First-principles data

Crystal, Space group, System, Functional, Remark, Result
Zn₃Be₂Se₃Te₂, R3m, -, DFT-HSE06, -, wavenumber of the lowest-lying optical phonon at the Brillouin zone centre (negative if imaginary) 38.46 cm-1
Zn₅Pt₄Y₂, Fmmm, -, DFT-r2SCAN, -, electronic density of states at the Fermi level N(EF) 0.35 per eV per atom
BeCsP, P4/nmm, -, DFT-PBEsol, -, electron band mass 0.22 mₑ
TaHfSc₂N₄, P2/m, -, DFT-r2SCAN, -, ΔHf -1.91 eV per atom
CuCmO₂, R-3m, -, DFT-r2SCAN, -, M_tot 0.00 μB per formula unit
BeH₂Br₂, C2/c, -, r2SCAN+rVV10, -, electron band mass 0.52 mₑ
PbEuZr2O6, Imm2, -, r2SCAN+U, -, site-averaged Eu spin moment (incl. induced contributions) 6.99 μ_B
CuSn4, Ccce, -, DFT-r2SCAN, without LO-TO splitting, top zone-centre optical mode 150 cm-1
MgIn5Se8, F-43m, -, r2SCAN+rVV10, "metallic, and in good metals electrons carry most of the heat", bulk modulus divided by modulus of rigidity 4.23; longitudinal sound velocity 3.72 km/s; shear sound velocity 1.58 km/s; vm 1.78 km/s; Debye temperature 178 K; theoretical minimum κL 0.43 W/(m·K)
Mo₂GaLiO₈, P-1, -, DFT-HSE06, -, calculated band gap 4.80 eV
t-HfO₂(100) covered by YB₆(110), -, -, r2SCAN+rVV10, this method failed a lab check: work of separation, interfacial work of separation 1.77 J/m2
CuCd, P-6m2, -, DFT-PBEsol, -, volume 15.7 Å³ per atom
Cr₂PrSi₂C, P4/mmm, -, "Meep, on r2SCAN", -, wire-grid polarization extinction ratio (PER) at 365 nm 30.8 dB; optical transmittance of the wire grid at a wavelength of 365 nm 65 %
GeO₂-doped TeO₂ glass (10 mol% GeO₂), -, -, r2SCAN+rVV10, a learned potential made the glass, minimum thermal conductivity κ_min at 300 K from the Cahill model 0.60 W/(m·K); high-temperature minimum thermal conductivity (Cahill model) 0.62 W/(m·K); compressional wave velocity 3.26 km/s; transverse elastic wave velocity 1.84 km/s
Pt₃Pd₃Y₂, Pmmm, -, DFT-r2SCAN, -, electric field gradient Vzz at Y -1.42 ×10²¹ V/m²; η of the EFG at Y 0.91
Ru₃W, P6₃/mmc, -, DFT-r2SCAN, -, density ρ 14.40 g/cm^3; decomposition energy (negative if stable) -3 meV per atom; atomization energy per atom 6.77 eV per atom; density of states at the Fermi energy 1.00 per eV per atom
Cs5AmO6, C2/m, -, DFT-r2SCAN, -, absolute local spin moment on Am including SOC 0.23 μ_B; spin contribution to the total magnetic moment with SOC 0.38 μB per formula unit
CdYLiBr₆, P-31c, -, r2SCAN+rVV10 shifted to the HSE06 gap, -, index of refraction at 589 nm for light polarized perpendicular to the c-axis 1.99; nc(589 nm) 1.97
MoErO₄Cl, C2/m, O-on-Cl antisite defect (O(Cl)), r2SCAN with HSE06 band edges, 4f levels left out, transition level ε(0/+) measured from the VBM 1.67 eV; transition level ε(0/+) measured down from the CBM 2.09 eV; transition level ε(−/0) measured from the VBM 1.92 eV; transition level ε(−/0) measured down from the CBM 1.84 eV
Al₁₀Rh₂La, Cmcm, -, DFT-r2SCAN, -, "unscreened Drude ħω_p 2.75 eV; minimum principal-axis bare plasma energy ħω_p,min 2.50 eV; lowest plasmon frequency 16.03 eV; plasmonic figure of merit −ε′/ε″ at 633 nm 0.01; solar absorptance at zero transmittance 38 %; VLT (10 nm film) 15 %"
Y2Ni15Ru2, R-3m, -, DFT-r2SCAN, -, electric field gradient Vzz at Y 1.62 ×10²¹ V/m²; η of the EFG at Y 0.00; electric field gradient Vzz at Ru 7.15 ×10²¹ V/m²; η of the EFG at Ru 0.00; magnitude of the Ru quadrupole coupling constant 79.6 MHz; highest NQR transition frequency for Ru 23.9 MHz
C₄H₁₀N₁₂O₈, C2/c, -, r2SCAN+rVV10, -, energy separation ΔE to the next valence band 0.04 eV
ZnAuCa, Imm2, -, DFT-r2SCAN, -, distance between the nearest gold and zinc atoms 2.60 angstrom; distance between the nearest calcium and zinc atoms 3.10 angstrom; distance between the nearest calcium and gold atoms 3.13 angstrom
Rh₂BaGe₄S₆, Pbca, "Se-for-S substitution (Se(S)), 8c site (0.13, 0.22, 0.88), most favorable growth conditions for this defect", r2SCAN with HSE06 band edges, -, formation energy in the 0 charge state with the Fermi level at the valence band maximum 0.09 eV